First-principles data

r2SCAN+rVV10 gives GaNH₂F₂ (Cmcm) a ρ of 3.71 g/cm3, a decomposition energy ΔEd (compound minus competing phases) of 5 meV per atom and a cohesion energy of 4.00 eV/atom.
r2SCAN+rVV10 gives Ti₂K₆S₉ (P1) a ρ of 2.25 g/cm3 and a cohesion energy of 3.90 eV/atom.
r2SCAN+U predicts that Tl3CrF6 (Fm-3m) has a ρ of 7.11 g/cm3.
PBEsol predicts that OsO₂ (osmium(IV) oxide) (P2₁) has a ρ of 11.95 g/cm3 and a DOS at the Fermi level of 0.53 per eV per atom. Experiment gives OsO2 (phase not stated) a density of 11.4 g/cm³ (tetragonal).
r2SCAN predicts that MoCrF₆ (R3̄) has a ρ of 4.24 g/cm3, a decomposition energy ΔEd (compound minus competing phases) of -6 meV per atom and a cohesion energy of 4.66 eV/atom.
r2SCAN predicts that AuYSb (P6₃/mmc) has a ρ of 8.74 g/cm3, a decomposition energy ΔEd (compound minus competing phases) of 1 meV per atom, a cohesion energy of 4.36 eV/atom and a DOS at the Fermi level of 0.10 per eV per atom.
r2SCAN+rVV10 gives InLiNa₂P₂ (Ibam) a ρ of 3.04 g/cm3 and a cohesion energy of 2.85 eV/atom.
r2SCAN predicts that Ag3BeTeI3 (R3m) has a ρ of 5.44 g/cm3, a decomposition energy ΔEd (compound minus competing phases) of 79 meV per atom and a cohesion energy of 2.59 eV/atom.
r2SCAN gives FeRbBr₃ (I4/mcm) a ρ of 4.36 g/cm3, a decomposition energy ΔEd (compound minus competing phases) of 30 meV per atom and a cohesion energy of 3.11 eV/atom.
r2SCAN predicts that MnCuLiF₆ (P4₂nm) has a ρ of 3.91 g/cm3, a decomposition energy ΔEd (compound minus competing phases) of 19 meV per atom and a cohesion energy of 4.13 eV/atom.
r2SCAN gives AlEuSiN₃ (P2₁) a ρ of 5.69 g/cm3, a decomposition energy ΔEd (compound minus competing phases) of -1 meV per atom and a cohesion energy of 5.60 eV/atom.
PBEsol predicts that defect chalcopyrite Al₂HgSe₄ (I4̄) has a ρ of 5.339 g/cm3, a mean nearest-neighbour (NN) spacing of 2.444 Å, an a of 5.737 Å, a lattice constant c of 10.78 Å and an average distance from the Se site to its 3 nearest neighbors of 2.492 Å. In the lab, it shows a = 5.708, c = 10.74 Å (defect chalcopyrite, 298 K). In the lab, Al2HgSe4 (spinel, Fd-3m) shows a density of 6.06 g/cm³ (metastable high-pressure phase, X-ray density).